Calculated properties

TlGaSSe in C2/m, -3% uniaxial strain along [100] by SCAN+rVV10 -> V/N 25.4 Å³ per atom
CsK2P in Fm-3m by DFT-LDA -> lowest optical-branch frequency at the BZ center (negative for an imaginary mode) 75.41 cm^-1
FeGeF6 in P-1 by r2SCAN+U -> NN Ge–F separation 1.79 Å, NN Fe–F separation 2.05 Å
Ca4BiAsO in I4mm, no. 107 by HSE06 + spin-orbit coupling -> Seebeck coefficient S (undoped, DOS scattering, 600 K) -168 μV K⁻¹, Seebeck coefficient S (undoped, DOS scattering, 900 K) -141 μV K⁻¹
LaTeF in P63/mmc, no. 194 by DFT (r2SCAN) -> principal component of the electric field gradient at the lanthanum site 10.0 ×10²¹ V/m², asymmetry parameter η of the La EFG tensor 0.00, abs(C_Q) for La 50.0 MHz, position of the highest-frequency peak in the lanthanum NQR spectrum 10.7 MHz, principal component of the electric field gradient at the tellurium site 9.00 ×10²¹ V/m², asymmetry parameter η of the Te EFG tensor 0.00
Y4Sc3S8 in C2/m by DFT (r2SCAN) -> unscreened Drude ħω_p 4.35 eV, lowest principal unscreened plasma frequency 4.24 eV, lowest plasmon frequency 2.24 eV, optical transparency window width ΔE above the plasmon 1.02 eV, localized surface plasmon resonance quality factor −ε_1/ε_2 at 633 nm 1.2, solar absorptance α_s (opaque) 42 %
LiMnAlH6 in P21/c, no. 14 by DFT (r2SCAN) -> per-atom electron population of the occupied Mn(3d) states 6.1, occupied Mn 3d band center relative to the valence band maximum -1.58 eV, per-atom electron population of the occupied Al(3p) states 1.9, occupied Al 3p band center relative to the valence band maximum -5.14 eV, per-atom electron population of the occupied H(1s) states 1.2, occupied H 1s band center relative to the valence band maximum -4.74 eV
SrCuPb in I41md, no. 109, lattice fixed to that of SrCuGe by DFT (r2SCAN) (remark: without LO-TO splitting) -> maximum zone-center phonon frequency (no LO-TO splitting) 254 cm^-1
Hf4Ni3Pd in Pmm2, no. 25 by DFT (r2SCAN) -> real part of the dielectric function at 633 nm -0.04, imaginary part of the dielectric function at 633 nm 18
MnThTe3 in Cmcm, no. 63, evaluated at temperature T = 300 K by r2SCAN+rVV10 -> κ-weighted median phonon group velocity for transport along the least conductive direction 1.0 km s⁻¹, median τ_ph (heat carriers, lowest-κ direction) 10 ps
DyWC2 in Pnma, no. 62 by DFT (r2SCAN) -> mean Bader basin volume V_Bader of Dy 13.7 Å3, mean Bader basin volume V_Bader of W 12.9 Å3, mean Bader basin volume V_Bader of C 12.7 Å3
Y2Co7B3 in P6/mmm, no. 191 by DFT (r2SCAN) -> total magnetic moment per atom 0.47 Bohr magnetons per atom; vs observed: saturation moment per atom 0.11 μB